Computed values

Calculations on BaPtS2 [Cmcm] with r2SCAN+SOC (remark: The undoped crystal's own electrons and holes change the coefficient by 10 μV/K or more up to 10¹⁹ per cm³ at 300 K, up to 10²⁰ at 600 K and up to 10²⁰ at 900 K, and the second set's often at heavier doping and lower temperature too. Those values, of which some even have their sign reversed, hang on the gap, and on giving electrons and holes the same relaxation time. r2SCAN usually makes a gap too narrow. HSE06 gives these bands a gap of 0.92 eV) yield an undoped conductivity σ along lattice vector a divided by scattering time τ at room temperature of 0.034 ×10¹⁸ per Ω m s, an undoped conductivity σ along lattice vector a divided by scattering time τ at 600 K of 0.86 ×10¹⁸ per Ω m s, an undoped conductivity σ along lattice vector a divided by scattering time τ at 900 K of 3.3 ×10¹⁸ per Ω m s, an undoped conductivity σ along lattice vector b divided by scattering time τ at room temperature of 0.029 ×10¹⁸ per Ω m s, an undoped conductivity σ along lattice vector b divided by scattering time τ at 600 K of 0.45 ×10¹⁸ per Ω m s and an undoped conductivity σ along lattice vector b divided by scattering time τ at 900 K of 1.3 ×10¹⁸ per Ω m s.